Computed values

crystal  symmetry  system  measured  theory  result
Ba2CoWO6  Fm-3m  -  -  RPBE  optical permittivity ε_opt 6.61
HfSi  F-43m  -  -  r²SCAN with independent particles and G0W0's gap  polarization-dependent absorption edge shift 0.00 eV; electronic contribution to the relative permittivity at the independent-particle level 19.61; theoretical maximum solar cell efficiency for a film 500 nm thick 15.3 %; absorption coefficient at 589 nm 20.28 per μm
TaNbO5  Cc  -  -  r2SCAN meta-GGA  single-crystal elastic constant C46 11.9 GPa
β-PaH3  Pm-3n  (100) surface plane, top layer 2 H, then Pa3H4  -  r2SCAN meta-GGA  E_vac − EF 2.88 eV
defect chalcopyrite CdGa2Se4  I-4  -  band gap 2.43 eV (single crystal, photoelectric measurements)  GW (G₀W₀@r²SCAN)  calculated energy gap 2.80 eV
Li4SrP2  R-3m  H at an interstitial site  -  r²SCAN with HSE06 band edges  charge-state transition level (1−/1+) referenced to the VBM 0.87 eV; charge-state transition level (1−/1+) under the CBM 0.78 eV
FeAu4  I4/mmm  -  -  r2SCAN meta-GGA  ρλ figure of merit along the worst transport axis 13.6 ×10⁻¹⁶ Ω m²; spin polarisation of the current 48 %
NbMn2Pt9  P4/mmm  -  -  r2SCAN meta-GGA  bare plasma frequency ωpl 3.98 eV; RMS Fermi velocity 3.61 ×10⁵ m/s; electrical resistivity times electron MFP 12.8 ×10⁻¹⁶ Ω m²; ħω_p,min 3.36 eV; largest principal plasma frequency 4.26 eV; best-axis ρλ 11.4 ×10⁻¹⁶ Ω m²